Simulation summary

In3Zr4SnTe4 in P-42m, partner: SrTiO3(001) by r2SCAN+rVV10 => work of adhesion to SrTiO3(001) by r2SCAN+rVV10 0.55 J/m²